Computed values

| Compound | Symmetry | Method | Result |
|---|---|---|---|
| Ag7PbP3S12 | P21/c | PBE+D3 | volume of the unit cell 1924 Å³; number of formula units Z 4 |
| Ag2Zn2AlGaSe6 | P1 | hybrid DFT (HSE06) | unit cell volume 292.7 Å³; number of formula units Z 1 |
| Sc4IrIn3 | Im-3m | DFT (r2SCAN) | cell volume 327.8 Å³; number of formula units Z 2 |
| PbCd2TiO6 | R3 | r2SCAN+rVV10 | unit cell volume (hexagonal axes, Z = 3) 382.2 Å³ |
| In6Ga4As3P5Sb2 | Cm, No. 8 | DFT (r2SCAN) | conventional cell volume 1041 Å³; number of formula units Z 2 |
| fcc tantalum | - | EAM (force field) | unit cell volume 73.30 Å³; number of atoms in the cell 4; volume per atom 18.32 Å³ |
| calcium lanthanum antimonide CaLa2Sb2 | I4/mmm, No. 139 | r2SCAN+rVV10 | unit cell volume 665.0 Å³; number of formula units Z 4 |
| GeCO2Cl | C2/m, No. 12 | DFT (PBEsol) | unit cell volume 343.2 Å³; number of formula units Z 4; volume per atom 17.16 Å³ |
| cesium magnesium potassium telluride CsMgKTe2 | C2/m, No. 12 | hybrid DFT (HSE06) | cell volume 880.3 Å³; number of atoms in the cell 20; volume per atom 44.01 Å³ |
| nickel aluminum bismuth antimonide Ni8Al4Bi3Sb | Cm, No. 8 | optB88-vdW | unit cell volume 516.1 Å³; number of atoms in the cell 32 |
| Mg4SnSiO8 | F-43m | SevenNet-0 (machine-learned potential) | unit cell volume 600.1 Å³; number of formula units Z 4 |
| B2 IrAl | Pm-3m | RPBE | cell volume 27.82 Å³; number of atoms in the cell 2 |
| Rb2AsI5 | I4mm | DFT (LDA) | unit cell volume (16 atoms) 675.6 Å³; volume per atom 42.22 Å³ |
| Hf3(BO3)4 | I-43d, No. 220 | DFT (r2SCAN) | unit cell volume 875.5 Å³; number of formula units Z 4 |
| Ru-Ni-Al compound RuNiAl2 | Fm-3m, No. 225 | DFT (LDA) | cell volume 195.0 Å³; number of formula units Z 4; volume per atom 12.18 Å³ |
| Ta2WCN2 | Amm2, No. 38 | DFT (PBE) | conventional cell volume 138.4 Å³; number of atoms in the cell 12 |
| cesium manganese chloride CsMn4Cl9 | I4_1/a, No. 88 | r2SCAN+U+rVV10 | unit cell volume (Z = 4) 1383 Å³; volume per atom 24.69 Å³ |
| AlSiCN | P3m1, No. 156 | hybrid DFT (HSE06) | cell volume (4 atoms) 41.40 Å³ |
| gallium aluminum nitride Ga7AlN8 | P3m1, No. 156 | DFT (PBEsol) | unit cell volume 180.2 Å³; number of atoms in the cell 16 |
| magnesium cadmium sulfide MgCd4S5 | I-4m2, No. 119 | WC | conventional cell volume 490.8 Å³; number of formula units Z 2 |
| Sc-Cu-Li compound Sc3Cu2Li | P4/mmm, No. 123 | hybrid DFT (HSE06) | unit cell volume 113.4 Å³; number of atoms in the cell 6; volume per atom 18.90 Å³ |
| TlPu2F8 | C2/m | r2SCAN+U | cell volume (22 atoms) 346.5 Å³ |
| manganese bromide | P-3m1, No. 164 | vdW-DF-cx | conventional cell volume 78.66 Å³; number of formula units Z 1 |
| Hf-Au compound Hf5Au3 | P4/mmm, No. 123 | DFT (r2SCAN) | unit cell volume (8 atoms) 159.2 Å³ |